Calculated properties

crystal  symmetry  theory  result
Sr8Co3N8  #12  r²SCAN  total magnetic moment per atom 0.00 μB/atom
BeCdZnTe3  #156  HSE06  calculated band-gap energy 2.06 eV
TiNbZn2  #123  r²SCAN  bare intraband plasma frequency ħω_p 4.26 eV; energy of the lowest-lying plasmon 15.57 eV; percentage of solar radiation absorbed by an opaque slab 42 %; VLT (10 nm film) 24 %; avg. Im ε_inter for λ from 800 to 2500 nm 34
C12H14CuN4O5  #5  r2SCAN+rVV10  magnetic ordering temperature in the mean-field approximation 6.4 K; Curie–Weiss temperature -6.1 K; total magnon bandwidth W_mag 3.4 meV; maximum magnon velocity 3.3 km s⁻¹; slowest magnon speed 0.28 km s⁻¹